First-principles data

DFT-r2SCAN run on Y3Pt8Zn (R3m) finished: average Bader charge of Y = 1.82 e, average Bader charge of Pt = -0.73 e, average Bader charge of Zn = 0.35 e
DFT-r2SCAN run on Y₅Rh₆In (Immm) finished: average Bader charge of Y = 1.61 e, average Bader charge of Rh = -1.39 e, average Bader charge of In = 0.29 e